{"formula": "InP", "case": "O_P–Sn_In complex", "xc": "HSE", "net spin moment at charge +2 [μB]": 0, "net spin moment at charge 0 [μB]": 0}
{"formula": "cubic Sc2O3", "sg": "Ia-3", "case": "Mg on Sc's site next to a vacancy of Sc", "xc": "HSE", "remark": "Mg_Sc–v_Sc(-4) may not be converged", "net spin moment at charge -4 [μB]": 0}
{"formula": "alpha-quartz SiO2", "sg": "P3221", "case": "C on O's site next to interstitial Na", "xc": "HSE", "remark": "C_O–Na_i(+1) is lower with its parts further apart", "net spin moment at charge +1 [μB]": 2}
{"formula": "GaSb", "case": "Zn_Ga–V_Sb complex", "xc": "HSE", "remark": "the host may rearrange around Zn_Ga–v_Sb(-2)", "net spin moment at charge -2 [μB]": 0}
{"formula": "diamond (C)", "case": "P_C–C_i complex", "xc": "HSE", "remark": "the host may rearrange around P_C–C_i(-1)", "net spin moment at charge -1 [μB]": 0}
{"formula": "monoclinic HfO2", "case": "Si_Hf–Zr_Hf complex", "xc": "HSE", "net spin moment at charge +1 [μB]": 1, "net spin moment at charge 0 [μB]": 0, "net spin moment at charge -1 [μB]": 1}
{"formula": "α-SnO", "case": "F_O–In_Sn complex", "xc": "HSE", "net spin moment at charge 0 [μB]": 0}
{"formula": "beta-Si3N4", "sg": "P63/m", "case": "Si on N's site next to Ti on Si's site", "xc": "HSE", "remark": "some electrons of Si_N–Ti_Si(-4) may be the host's own; Si_N–Ti_Si(-4) may not be converged", "net spin moment at charge -4 [μB]": 1}